r²SCAN predicts that Nb2Sr3CS4 (space group P2/m) has a volume of the unit cell (80 atoms) of 1814 Å³.
CHGNet 0.3.0 (machine-learned potential) gives WHfO4 (space group I-4m2) (remark: doubtful: it relaxed to a cell whose proportions differ from the given one's by over 8%) a volume of the unit cell (Z = 2) of 168.8 Å³.
r²SCAN gives YNd2Rb3O6 (space group C2/m) a volume of the unit cell of 438.7 Å³, a number of atoms in the cell of 24 and a volume per atom of 18.28 Å³.
BEEF-vdW predicts that Al6SbAsTe4 (space group C2/m) has a volume of the unit cell (24 atoms) of 577.2 Å³ and a volume per atom of 24.05 Å³.